Calculated properties

Calculations on Tl2CsCl6 (space group Fd-3m, No. 227) with HSEsol yield a unit cell volume of 2652 Å³ and a number of formula units Z of 8.

With r²SCAN, we obtain for Ta6AlBi (space group P4/mmm) a unit cell volume (Z = 3) of 469.7 Å³.

With r²SCAN, we obtain for Ca4IrRh3Ag2 (space group Cm) a unit cell volume (Z = 2) of 422.2 Å³.

Calculations on MnGdSi (space group P4/nmm, No. 129) with PET-OMat-S (machine-learned potential) yield a unit cell volume (6 atoms) of 111.4 Å³ and a volume per atom of 18.57 Å³.